Al1 Co1 Ni1 Ta1 (F4̄3m, #216) by DFT-HSE06 (remark: doubtful: a missing or small moment may come from starting with too little spin, or none) → volume of the conventional unit cell 205.5 Å³, number of formula units Z 4
Br2 In1 K1 (P2₁/m, #11) by r2SCAN+rVV10 → volume of the conventional unit cell (Z = 2) 265.8 Å³
Fe2 O3 (R3̄c, #167) by DFT-PBEsol → volume of the conventional unit cell (hexagonal axes) 252.1 Å³, number of formula units Z 6
C7 Ge1 (P4̄3m, #215) by DFT-PBE → volume of the conventional unit cell 57.74 Å³, number of atoms in the cell 8
O6 Pb2 Ti1 Zr1 (Cm, #8) by SevenNet-l3i5 (machine-learned potential) → volume of the conventional unit cell (20 atoms) 287.3 Å³
AgPdSn (F-43m) by DFT (LDA) → volume of the conventional unit cell (Z = 4) 236.7 Å³
Ge1 O8 Zr3 (I4̄2m, #121) by DFT-r2SCAN → volume of the conventional unit cell (24 atoms) 264.0 Å³
Ag1 Cs1 O1 (I4/mmm, #139) by r2SCAN+rVV10 → volume of the conventional unit cell (24 atoms) 629.3 Å³
Co4 Ge2 Mn1 V1 (Amm2, #38) by DFT-r2SCAN → volume of the conventional unit cell (16 atoms) 188.3 Å³
Cu1 Sb1 Sn1 (F4̄3m, #216) by r2SCAN+D3(BJ) → volume of the conventional unit cell 271.0 Å³, number of formula units Z 4, volume per atom 22.58 Å³
Al1 Ba1 Ga3 O7 (P6₃, #173) by DFT-PBEsol → volume of the conventional unit cell (Z = 2) 297.8 Å³, volume per atom 12.41 Å³
Bi2 Cs1 Cu1 K4 (R3̄m, #166) by PBEsol+D3(BJ) → volume of the conventional unit cell (hexagonal axes) 836.9 Å³, number of atoms in the cell 24
Cu2 Ge1 Sb2 Si1 Zr2 (P4̄m2, #115) by r2SCAN+D3(BJ) → volume of the conventional unit cell 145.4 Å³, number of formula units Z 1, volume per atom 18.18 Å³
CePdGa6 (P4/mmm) by SevenNet-l3i5 (machine-learned potential) → volume of the conventional unit cell 153.4 Å³, number of atoms in the cell 8
La2 O4 Pt1 (I4/mmm, #139) by DFT-r2SCAN → volume of the conventional unit cell 212.3 Å³, number of atoms in the cell 14
Cu4 Rb1 Se3 (P4/mmm, #123) by DFT-r2SCAN → volume of the conventional unit cell (Z = 1) 161.8 Å³, volume per atom 20.23 Å³